First-principles data

Q: What does DFT-r2SCAN give for Sc₂SnAs (No. 63)?
A: The n(Sc 3d) per atom summed over filled states is 1.8, the normalized first moment of the occupied Sc 3d projected density of states about EF is -2.03 eV, the n(Sn 5s) per atom summed over filled states is 1.4, the normalized first moment of the occupied Sn 5s projected density of states about EF is -7.72 eV, the n(Sn 5p) per atom summed over filled states is 3.1 and the normalized first moment of the occupied Sn 5p projected density of states about EF is -2.63 eV.

Task: estimate the DFT-r2SCAN result for PdPtAl₂ (No. 225).
Answer: n(Pd 4d) per atom summed over filled states 9.4, normalized first moment of the occupied Pd 4d projected density of states about EF -4.09 eV, n(Pt 5d) per atom summed over filled states 9.1, normalized first moment of the occupied Pt 5d projected density of states about EF -4.41 eV, n(Al 3p) per atom summed over filled states 2.2 and normalized first moment of the occupied Al 3p projected density of states about EF -4.82 eV

Task: estimate the DFT-r2SCAN result for YScZn4 (F-43m).
Answer: n(Y 4d) per atom summed over filled states 2.8, normalized first moment of the occupied Y 4d projected density of states about EF -2.08 eV, n(Sc 3d) per atom summed over filled states 2.1, normalized first moment of the occupied Sc 3d projected density of states about EF -1.40 eV, n(Zn 3d) per atom summed over filled states 10 and normalized first moment of the occupied Zn 3d projected density of states about EF -7.43 eV

Q: What does DFT-r2SCAN give for Tm₅Mg₂₄ (No. 217)?
A: The n(Tm 5d) per atom summed over filled states is 2.7 and the normalized first moment of the occupied Tm 5d projected density of states about EF is -1.29 eV.

Q: What does DFT-r2SCAN give for ZrRuZn2 (Pmmn)?
A: The n(Zr 4d) per atom summed over filled states is 3.4, the normalized first moment of the occupied Zr 4d projected density of states about EF is -2.46 eV, the n(Ru 4d) per atom summed over filled states is 7.7, the normalized first moment of the occupied Ru 4d projected density of states about EF is -2.16 eV, the n(Zn 3d) per atom summed over filled states is 9.9 and the normalized first moment of the occupied Zn 3d projected density of states about EF is -7.50 eV.

Task: estimate the DFT-r2SCAN result for GdFeSi (No. 129).
Answer: n(Si 3p) per atom summed over filled states 3.1 and normalized first moment of the occupied Si 3p projected density of states about EF -2.89 eV

Task: estimate the DFT-r2SCAN result for KNaGeO₃ (No. 33).
Answer: n(O 2p) per atom summed over filled states 5.1 and O 2p-band center vs. VBM (occupied states) -1.70 eV

Q: What does DFT-r2SCAN give for skutterudite BaRu₄Sb₁₂?
A: The n(Ba 5p) per atom summed over filled states is 6.0, the normalized first moment of the occupied Ba 5p projected density of states about EF is -13.50 eV, the n(Ru 4d) per atom summed over filled states is 7.7, the normalized first moment of the occupied Ru 4d projected density of states about EF is -1.70 eV, the n(Sb 5s) per atom summed over filled states is 1.7 and the normalized first moment of the occupied Sb 5s projected density of states about EF is -8.98 eV.

Task: estimate the DFT-r2SCAN result for Y₂Ru₅Al₉ (No. 139).
Answer: n(Y 4d) per atom summed over filled states 2.4, normalized first moment of the occupied Y 4d projected density of states about EF -2.74 eV, n(Ru 4d) per atom summed over filled states 7.6, normalized first moment of the occupied Ru 4d projected density of states about EF -2.67 eV, n(Al 3p) per atom summed over filled states 2.1 and normalized first moment of the occupied Al 3p projected density of states about EF -3.67 eV

Q: What does r2SCAN+U+rVV10 give for V2I3Br (C2/m)?
A: The n(V 3d) per atom summed over filled states is 3.7, the V 3d-band center vs. VBM (occupied states) is -0.84 eV, the n(I 5p) per atom summed over filled states is 5.4, the I 5p-band center vs. VBM (occupied states) is -2.53 eV, the n(Br 4p) per atom summed over filled states is 5.5 and the Br 4p-band center vs. VBM (occupied states) is -3.29 eV.

Task: estimate the DFT-r2SCAN result for Na4SiO4 (P-1).
Answer: n(Si 3p) per atom summed over filled states 0.9, Si 3p-band center vs. VBM (occupied states) -3.16 eV, n(O 2p) per atom summed over filled states 5.3 and O 2p-band center vs. VBM (occupied states) -1.59 eV

Task: estimate the r2SCAN+rVV10 result for CH₈N₁₀ (No. 2).
Answer: n(C 2p) per atom summed over filled states 1.7, C 2p-band center vs. VBM (occupied states) -5.93 eV, n(H 1s) per atom summed over filled states 0.5, H 1s-band center vs. VBM (occupied states) -6.89 eV, n(N 2p) per atom summed over filled states 3.5 and N 2p-band center vs. VBM (occupied states) -4.22 eV

Q: What does DFT-r2SCAN give for Ta₉VO₂₅ (No. 82)?
A: The n(Ta 5d) per atom summed over filled states is 2.3, the Ta 5d-band center vs. VBM (occupied states) is -3.79 eV, the n(V 3d) per atom summed over filled states is 2.9, the V 3d-band center vs. VBM (occupied states) is -3.27 eV, the n(O 2p) per atom summed over filled states is 4.9 and the O 2p-band center vs. VBM (occupied states) is -2.48 eV.

Task: estimate the DFT-r2SCAN result for Na₃BiMg₂O₆ (No. 12).
Answer: n(Bi 6s) per atom summed over filled states 1.0, Bi 6s-band center vs. VBM (occupied states) -7.97 eV, n(Bi 6p) per atom summed over filled states 1.2, Bi 6p-band center vs. VBM (occupied states) -3.35 eV, n(O 2p) per atom summed over filled states 5.2 and O 2p-band center vs. VBM (occupied states) -1.29 eV

Q: What does DFT-r2SCAN give for Ag8InGa4 (C2/m)?
A: The n(Ag 4d) per atom summed over filled states is 9.8, the normalized first moment of the occupied Ag 4d projected density of states about EF is -5.26 eV, the n(In 5s) per atom summed over filled states is 1.2, the normalized first moment of the occupied In 5s projected density of states about EF is -5.94 eV, the n(In 5p) per atom summed over filled states is 2.3 and the normalized first moment of the occupied In 5p projected density of states about EF is -3.91 eV.

Q: What does DFT-r2SCAN give for Y₆Ag₂S (No. 14)?
A: The n(Y 4d) per atom summed over filled states is 2.0, the normalized first moment of the occupied Y 4d projected density of states about EF is -1.45 eV, the n(Ag 4d) per atom summed over filled states is 9.7, the normalized first moment of the occupied Ag 4d projected density of states about EF is -5.34 eV, the n(S 3p) per atom summed over filled states is 4.6 and the normalized first moment of the occupied S 3p projected density of states about EF is -5.11 eV.

Q: What does DFT-r2SCAN give for HfPdSn (No. 186)?
A: The n(Sn 5p) per atom summed over filled states is 3.1 and the normalized first moment of the occupied Sn 5p projected density of states about EF is -3.37 eV.

Q: What does DFT-r2SCAN give for Ta₂VMn (No. 123)?
A: The n(Ta 5d) per atom summed over filled states is 4.1, the normalized first moment of the occupied Ta 5d projected density of states about EF is -2.20 eV, the n(V 3d) per atom summed over filled states is 4.0, the normalized first moment of the occupied V 3d projected density of states about EF is -1.48 eV, the n(Mn 3d) per atom summed over filled states is 5.9 and the normalized first moment of the occupied Mn 3d projected density of states about EF is -1.58 eV.

Task: estimate the r2SCAN+rVV10 result for C₇H₅FO₃ (No. 14).
Answer: n(F 2p) per atom summed over filled states 5.2 and F 2p-band center vs. VBM (occupied states) -6.05 eV

Q: What does r2SCAN+rVV10 give for LuOAt (P4/nmm)?
A: The n(At 6p) per atom summed over filled states is 5.3 and the At 6p-band center vs. VBM (occupied states) is -1.98 eV.

Q: What does r2SCAN+rVV10 give for Na₃PbIn₃Br₈ (No. 166)?
A: The n(Pb 6s) per atom summed over filled states is 2.0, the Pb 6s-band center vs. VBM (occupied states) is -6.99 eV, the n(Pb 6p) per atom summed over filled states is 1.4, the n(In 5s) per atom summed over filled states is 1.9, the In 5s-band center vs. VBM (occupied states) is -2.39 eV and the n(In 5p) per atom summed over filled states is 0.8.

Task: estimate the DFT-r2SCAN result for CaScO(AsO4) (C2/c).
Answer: n(O 2p) per atom summed over filled states 5.0 and O 2p-band center vs. VBM (occupied states) -2.73 eV

Q: What does DFT-r2SCAN give for MgRh₂B (No. 51)?
A: The n(Rh 4d) per atom summed over filled states is 8.4, the normalized first moment of the occupied Rh 4d projected density of states about EF is -2.76 eV, the n(B 2p) per atom summed over filled states is 2.4 and the normalized first moment of the occupied B 2p projected density of states about EF is -4.56 eV.

Task: estimate the r2SCAN+rVV10 result for Ca₅Sn₂Bi₂ (No. 64).
Answer: n(Sn 5s) per atom summed over filled states 1.7, normalized first moment of the occupied Sn 5s projected density of states about EF -7.01 eV, n(Sn 5p) per atom summed over filled states 3.7, normalized first moment of the occupied Sn 5p projected density of states about EF -1.61 eV, n(Bi 6s) per atom summed over filled states 1.8 and normalized first moment of the occupied Bi 6s projected density of states about EF -10.19 eV